Simulation summary

According to r2SCAN, monoclinic NpMg3Li2S6 (C2/m) has a unit-cell volume (Z = 2) of 446.2 Å³.
At the PBE0 level, Re3B (Cmcm) shows a cell volume of 195.0 Å³ and a number of formula units Z of 4.
At the MACE-MPA-0 (machine-learned potential) level, hexagonal Al3Sc5N8 (P-6m2) shows a conventional cell volume of 195.2 Å³ and a number of formula units Z of 1.
According to r²SCAN+U, Rb2CdFeF6 (Immm) has a conventional cell volume (Z = 2) of 316.0 Å³.
At the r2SCAN level, rhombohedral NiFe3Li3O8 (R-3m) shows a cell volume V (hexagonal axes) of 423.4 Å³, a number of formula units Z of 3 and a volume per atom of 9.410 Å³.
At the LDA level, monoclinic Nb2SrO6 (C2/m) shows a volume of the unit cell (18 atoms) of 254.5 Å³ and a volume per atom of 14.14 Å³.
According to r2SCAN, Zr4Ni (P-1) has a cell volume of 205.3 Å³ and a number of atoms in the cell of 10.
At the PBEsol level, Fe2InSb (P21) shows a unit-cell volume of 125.8 Å³, a number of atoms in the cell of 8 and a volume per atom of 15.72 Å³.
According to rev-vdW-DF2, trigonal PtS2 (P-3m1) has a unit-cell volume (3 atoms) of 55.13 Å³.
According to r²SCAN+rVV10, MgBi2 (C2/m) has a volume of the conventional unit cell of 343.6 Å³ and a number of atoms in the cell of 12.
At the PBEsol level, orthorhombic tridymite (SiO2) (C2221) shows a cell volume of 367.1 Å³ and a number of atoms in the cell of 24.
At the r2SCAN level, trigonal Hg4SSeTe2 (P3m1) shows a cell volume V of 252.6 Å³, a number of formula units Z of 1 and a volume per atom of 31.57 Å³.